Calculated properties

When La5Au2 (C2/c) is calculated with r²SCAN, the volume of the conventional unit cell (28 atoms) is 924.0 Å³ and the volume per atom is 33.00 Å³.
We ran GGA-PBE on B3Cd4O10Y (No. 8) and found that its volume of the conventional unit cell (Z = 2) is 442.8 Å³.
We ran SevenNet-0 (machine-learned potential) on cubic perovskite KSnI3 (Pm-3m) and found that its volume of the conventional unit cell is 240.8 Å³ and its number of atoms in the cell is 5.
We ran GGA-PBEsol on CuGaHg2Se4 (No. 42) and found that its volume of the conventional unit cell (32 atoms) is 801.3 Å³.
When HLa2NaO3 (No. 71) is calculated with r²SCAN, the volume of the conventional unit cell is 192.9 Å³, the number of atoms in the cell is 14 and the volume per atom is 13.78 Å³.
When CrO8VW2 (No. 65) is calculated with r2SCAN+U, the volume of the conventional unit cell (Z = 2) is 259.2 Å³ and the volume per atom is 10.80 Å³.
We ran r2SCAN+rVV10 on uranyl metaborate (UB2O6) (No. 5) and found that its volume of the conventional unit cell is 225.0 Å³ and its number of formula units Z is 2.
We ran GGA-PBE on AlRu2W (No. 225) and found that its volume of the conventional unit cell is 230.0 Å³, its number of atoms in the cell is 16 and its volume per atom is 14.38 Å³.
When YZr3 (No. 59) is calculated with r²SCAN, the volume of the conventional unit cell is 202.9 Å³ and the number of atoms in the cell is 8.
We ran HSE06+D3(BJ) on tantalum pentoxide (Ta2O5) (No. 12) and found that its volume of the conventional unit cell (14 atoms) is 190.3 Å³.
We ran rSCAN on rock-salt GeS (Fm-3m) and found that its volume of the conventional unit cell is 156.0 Å³ and its number of formula units Z is 4.
When TiCuAl2 (P4/mmm) is calculated with DFT-LDA, the volume of the conventional unit cell (4 atoms) is 55.45 Å³ and the volume per atom is 13.86 Å³.
We ran r²SCAN on La2NaO2S4Ta (No. 1) and found that its volume of the conventional unit cell is 215.0 Å³, its number of formula units Z is 1 and its volume per atom is 21.50 Å³.
We ran r2SCAN+rVV10 on C22H16O2 (No. 1) and found that its volume of the conventional unit cell (80 atoms) is 756.0 Å³.
We ran r2SCAN+rVV10 on ClHf3N3Se (No. 166) and found that its volume of the conventional unit cell (hexagonal axes, 48 atoms) is 750.7 Å³.
When BiRhTe (P213) is calculated with r²SCAN, the volume of the conventional unit cell (Z = 4) is 283.3 Å³.